DFT results

compound & symmetry & theory & result \\
\hline
Co$_3$Pt$_2$V$_3$ & Pmmm & r2SCAN & unit cell volume (8 atoms) 102.6 Å³; volume per atom 12.82 Å³ \\
NbO$_8$Ti$_2$V & Cm & r2SCAN & unit cell volume (24 atoms) 296.6 Å³; volume per atom 12.36 Å³ \\
MgTiN2 & I41/amd & r2SCAN & unit cell volume (Z = 4) 155.0 Å³ \\
GeSe$_4$Zn$_2$ & Fd$\bar{3}$m & r2SCAN & unit cell volume 1229 Å³; number of atoms in the cell 56; volume per atom 21.94 Å³ \\
Al$_2$O$_6$ScY & R3 & PBEsol & unit cell volume (hexagonal axes) 297.2 Å³; number of atoms in the cell 30 \\
InHgBi2As2 & Pm & r2SCAN+SOC & volume of the conventional unit cell (Z = 1) 163.3 Å³ \\
C$_4$H$_{12}$Cl$_6$O$_4$Ta$_2$ & P$\bar{1}$ & r2SCAN+D3(BJ) & unit cell volume (28 atoms) 373.0 Å³ \\
AgAuS & Ima2 & vdW-DF-cx & unit cell volume 516.9 Å³; number of atoms in the cell 24 \\